DFT results

According to a learned potential, glassy MgO-Al2O3-SiO2-Y2O3 (molar ratio 45.8:20.3:23.5:10.5) has a ρ of 3.264 g/cm3, a number density n of 80.733 atoms/nm³ and a mean cationic coordination number of 4.772.

At the r2SCAN+rVV10 level, Tl3Ho2PuS6 [C2/m] (remark: 4f levels left out) shows a calculated minimum direct energy gap of 1.00 eV and a calculated band gap with SOC of 0.88 eV.